Calculations on a 2D sheet of CrAlSe₃ (Cmc2₁, no. 36) (2-layer slab) with HSE yield a net spin moment of 0.6 μB per atom.

Calculations on Sr₂P₂TeO₉ (P-1, no. 2) with r²SCAN yield a K/μ of 2.05, a longitudinal wave speed c_L of 4.72 km/s, a shear sound velocity of 2.57 km/s, an average speed of sound of 2.86 km/s, a Debye temperature (Θ_D) of 355 K and an amorphous limit of the lattice thermal conductivity of 0.95 W m⁻¹ K⁻¹.

With r2SCAN+rVV10 with HSE06 band edges, we obtain for trigonal BaMg₂Bi₂(10-11)/cubic hafnium oxide (110), coincidence cell 2 a valence-band edge of BaMg₂Bi₂ above that of HfO₂ of 4.20 eV and a conduction-band edge of BaMg₂Bi₂ above that of HfO₂ of -0.663 eV.

With r2SCAN and r2SCAN+rVV10, we obtain for AgZn₂GaTe₄ (I-42m, no. 121) (remark: signs depend on the cell's orientation) an EO coefficient r41 of 5.19 pm/V and an EO coefficient r63 of 5.09 pm/V.

Calculations on Bi₅O₇(NO₃) (P2₁/c, no. 14) with r²SCAN yield a K/μ of 1.69, a longitudinal wave speed c_L of 2.88 km/s, a shear sound velocity of 1.66 km/s, an average speed of sound of 1.84 km/s, a Debye temperature (Θ_D) of 215 K and an amorphous limit of the lattice thermal conductivity of 0.53 W m⁻¹ K⁻¹.

Calculations on InHfSe₂ (R3m, no. 160) with r2SCAN+rVV10 yield an electron occupation of the 5s subshell per indium atom of 1.7, a barycentre of the filled part of the In 5s band referenced to the Fermi energy of -4.30 eV, an electron occupation of the 5p subshell per indium atom of 1.3, an electron occupation of the 5d subshell per hafnium atom of 2.8, an electron occupation of the 4p subshell per selenium atom of 4.5 and a barycentre of the filled part of the Se 4p band referenced to the Fermi energy of -4.01 eV.

With r²SCAN, we obtain for K₂TaPN₄ (I-4, no. 82) a ⟨q_Bader⟩(K) of 0.82 e, a ⟨q_Bader⟩(Ta) of 2.52 e, a ⟨q_Bader⟩(P) of 3.62 e and a ⟨q_Bader⟩(N) of -1.95 e.

Calculations on FePt₄Ni₄ (I4/mmm, no. 139) ([100] axis strained uniaxially by -0.8%) with MACE-MPA-0 (machine-learned potential) yield a cell volume per atom of 13 Å³/atom.

Calculations on a 2D sheet of SnMoS₄ (isotropic in-plane strain of +1.6%) with HSE yield an electron affinity of 5.9 eV.

Calculations on Ba2ScSbO6 (Fm-3m) (at 300 K) with r²SCAN yield a frequency ω at which the normalized cumulative κ_L of 100 nm grains reaches 50% of 102 cm-1 and a frequency ω at which the normalized cumulative κ_L of 100 nm grains reaches 90% of 308 cm-1.

Calculations on Gd₆NpO₁₂ (R-3, no. 148) with r²SCAN yield a spontaneous magnetization of 0.042 T.

With r²SCAN, we obtain for Ca₄Pt₂Au (R-3m, no. 166) a Ca 3d partial density of states at the Fermi level per eV per Ca atom of 0.26, a Pt 5d partial density of states at the Fermi level per eV per Pt atom of 0.10 and an Au 5d partial density of states at the Fermi level per eV per Au atom of 0.018.

Calculations on MnSn(OH)6 (R-3) with r2SCAN+rVV10 yield a ρ of 3.81 g cm⁻³, an energy relative to competing phases of -24 meV atom⁻¹ and a cohesive energy of 4.13 eV/atom. In the lab, MnSn(OH)6 (tetrawickmanite, P42/n) shows a density of 3.79 g/cm³ (X-ray density).

Calculations on LiIn₂PSe₂ (I-4m2, no. 119) with HSE yield a calculated E_gap of 1.9 eV.

Calculations on an interstitial H atom (Hᵢ) in SrVO₂(SeO₃)F (Pbca, no. 61) with r2SCAN with HSE06 band edges (remark: further charges may be stable) yield an ε(+/0) − E_v of 2.44 eV and an E_c − ε(+/0) of 2.05 eV.

With r²SCAN, we obtain for RhCu₃Al₄ (P4/mmm, no. 123) a density of states within about 0.2 eV of the Fermi energy of 0.310 states/eV per atom.

Calculations on valence-band holes in SbAsS₃ (Pnma, no. 62) with r2SCAN+SOC yield a thermopower at 600 K for a doping level of 1e+18 cm⁻³ of 704 μV K⁻¹, a thermopower at 600 K for a doping level of 1e+19 cm⁻³ of 506 μV K⁻¹, a thermopower at 600 K for a doping level of 1e+20 cm⁻³ of 310 μV K⁻¹ and a thermopower at 600 K for a doping level of 1e+21 cm⁻³ of 127 μV K⁻¹.

Calculations on AgCdAlTe3 (Cm) with HSE yield a calculated smallest direct band-gap energy E_g,dir of 1.30 eV, a calculated E_g (with SOC) of 1.17 eV, a ρ of 5.39 g cm⁻³ and an energy relative to competing phases of 21 meV atom⁻¹.

With HSE, we obtain for RuCoNi₂Si₈ (R-3m, no. 166) (external pressure of 12 GPa) a cell volume per atom of 12 Å³/atom.

With r2SCAN+rVV10 shifted to the HSE06 gap, we obtain for Rb₃FeS₃ (P2₁/c, no. 14) a direct absorption edge (α = 1 μm⁻¹) of 2.90 eV, a calculated absorption threshold measured from the band-gap energy of 0.02 eV, a direct absorption edge (α = 10 μm⁻¹) of 3.14 eV, an absorption coefficient at 589 nm from direct transitions of 0.00 per μm and an ideal solar cell efficiency η (thickness L = 0.5 μm, direct absorption) of 5.7 %.

With PBEsol+DMFT, we obtain for CaVI₄ (P2/m, no. 10) a max. long-lived d moment (PM state) of 3.019 Bohr magnetons and a max. instantaneous d moment of 3.102 Bohr magnetons.

Calculations on a neutral O monovacancy (v_O) in ZnV₂O₄ (I4₁/a, no. 88) (oxygen-rich environment) with r2SCAN+U yield an energy of formation of 5.5 eV.

Calculations on MoSi2-type Zr₂Pd with r²SCAN yield a frequency-pressure slope of the highest phonon mode of 3.0 cm-1/GPa, a Grüneisen parameter of the highest-frequency mode of 1.70, a lowest mode Grüneisen constant from 50 cm-1 upwards of 1.4 and a K of 129 GPa.

With TASK, we obtain for MgBe₅As₂Se₃ (Imm2, no. 44) a calculated TASK lowest direct band gap minus fundamental band gap of 0.04 eV.